First-principles data

With DFT (LDA), we obtain for hexagonal Mn-Pd compound MnPd5 (P-62m, no. 189) (remark: not the ground state) a net magnetic moment of 4.68 μB per formula unit.
Calculations on monoclinic NdAsS (C2/m, no. 12) with DFT-PBE (remark: 4f moments left out) yield a total spin moment per formula unit of 0.00 μB.